Computed values

## Sc₂S₃ (C2/m)
r2SCAN results
VB1–VB2 splitting: 0.00 eV

## Rb₂Li₂ThO₄ (C2/m)
r2SCAN results
VB1–VB2 splitting: 0.16 eV